DFT results

Q: What does DFT-r2SCAN give for F6LiSrV in P-31c, No. 163?
A: The unit cell volume (Z = 2) is 244.4 Å³.

Q: What does DFT-r2SCAN give for chromous sulfide in Cmcm, No. 63?
A: The cell volume V is 139.8 Å³ and the number of formula units Z is 4.

Q: What does DFT-PBE give for cadmium(II) telluride in P-3m1, No. 164?
A: The unit cell volume (Z = 2) is 149.8 Å³.

Q: What does DFT-r2SCAN give for LiO4Rb2V in I-4, No. 82?
A: The unit cell volume (16 atoms) is 260.6 Å³.

Task: estimate the DFT-PBEsol result for Rb2WTlF6 in Fm-3m.
Answer: unit cell volume (40 atoms) 801.9 Å³

Task: estimate the DFT-HSE06 result for AsCa3Cd2P3 in Cm, No. 8.
Answer: cell volume (Z = 2) 413.1 Å³ and volume per atom 22.95 Å³

Q: What does r²SCAN+rVV10 give for Cl20Cs3MnZr7 in R-3c, No. 167?
A: The conventional cell volume (hexagonal axes) is 4968 Å³ and the number of formula units Z is 6.

Q: What does DFT-r2SCAN give for FeGe2NiTa2 in P21/m, No. 11?
A: The volume of the conventional unit cell (12 atoms) is 171.0 Å³.

Q: What does DFT-r2SCAN give for Br6CsRb in P21, No. 4?
A: The unit-cell volume (16 atoms) is 622.9 Å³ and the volume per atom is 38.93 Å³.

Task: estimate the DFT-PBEsol result for Hg4SSeTe2 in P-4m2, No. 115.
Answer: cell volume 246.4 Å³ and number of atoms in the cell 8

Task: estimate the DFT-r2SCAN result for lithium metaantimonate in R-3, No. 148.
Answer: unit cell volume (hexagonal axes) 339.6 Å³ and number of formula units Z 6

Task: estimate the DFT-r2SCAN result for La4Ir3Ge in Pmm2.
Answer: unit cell volume (Z = 1) 198.2 Å³

Task: estimate the r²SCAN+rVV10 result for CoIn2Te4 in P3m1, No. 156.
Answer: conventional cell volume (7 atoms) 220.6 Å³

Task: estimate the DFT (LDA) result for carborundum in P63/mmc, No. 194.
Answer: unit-cell volume 55.87 Å³, number of atoms in the cell 4 and volume per atom 13.97 Å³

Q: What does r²SCAN+rVV10 give for BrN2Ra2 in C2/c, No. 15?
A: The unit-cell volume is 530.2 Å³ and the number of atoms in the cell is 20.

Task: estimate the DFT-PBE result for K4P2Zn in R-3m, No. 166.
Answer: conventional cell volume (hexagonal axes, Z = 3) 734.0 Å³ and volume per atom 34.95 Å³

Task: estimate the DFT-PBE result for CaGaLiNi3 in P63mc, No. 186.
Answer: conventional cell volume 178.2 Å³ and number of formula units Z 2

Q: What does PBEsol+D3 give for Al2Ge in P63/mmc, No. 194?
A: The cell volume V is 131.8 Å³, the number of formula units Z is 2 and the volume per atom is 21.96 Å³.

Q: What does DFT-r2SCAN give for Ir7Rh in Fm-3m, No. 225?
A: The unit-cell volume is 452.8 Å³ and the number of atoms in the cell is 32.

Task: estimate the MACE-MPA-0 (machine-learned potential) result for yttrium monoaluminate in Pnma, No. 62.
Answer: conventional cell volume 209.6 Å³, number of atoms in the cell 20 and volume per atom 10.48 Å³

Task: estimate the PET-OMat-S+D3(BJ) (machine-learned potential) result for Cl2InTe2Y in Pc, No. 7.
Answer: conventional cell volume (12 atoms) 398.2 Å³ and volume per atom 33.18 Å³

Q: What does r²SCAN+rVV10 give for CuC3N3H5SBr in P21/c, No. 14?
A: The cell volume V is 683.2 Å³, the number of formula units Z is 4 and the volume per atom is 12.20 Å³.

Task: estimate the DFT-r2SCAN result for lithium metagallate in Pna21, No. 33.
Answer: cell volume V 171.5 Å³ and number of formula units Z 4

Task: estimate the r²SCAN+rVV10 result for K3Au3As2 in R-3m.
Answer: unit cell volume (hexagonal axes) 642.0 Å³ and number of atoms in the cell 24

Q: What does DFT-PBEsol give for CaMgSe2 in Amm2, No. 38?
A: The cell volume is 663.8 Å³, the number of atoms in the cell is 24 and the volume per atom is 27.66 Å³.

Task: estimate the rVV10 result for WVS3Se in P3m1.
Answer: volume of the conventional unit cell (6 atoms) 113.4 Å³

Q: What does HSE03 give for Al3CoNi2 in P-3m1, No. 164?
A: The cell volume V (Z = 1) is 69.48 Å³ and the volume per atom is 11.58 Å³.

Task: estimate the PET-OMAD-S (machine-learned potential) result for CdI6K2Sn in R3, No. 146.
Answer: unit cell volume (hexagonal axes, Z = 3) 1226 Å³

Q: What does DFT (LDA) give for Al4C2SSe in I-4, No. 82?
A: The unit cell volume is 247.1 Å³ and the number of formula units Z is 2.

Task: estimate the DFT-PBE result for Ge5Mn6NdSi in P-6m2, No. 187.
Answer: unit-cell volume 188.8 Å³ and number of atoms in the cell 13

Task: estimate the r²SCAN+rVV10 result for Br2Sr2Te in R-3m, No. 166.
Answer: volume of the unit cell (hexagonal axes) 553.5 Å³, number of atoms in the cell 15 and volume per atom 36.90 Å³

Q: What does SevenNet-l3i5 (machine-learned potential) give for Au2Sc in Fd-3m, No. 227?
A: The conventional cell volume (24 atoms) is 472.6 Å³.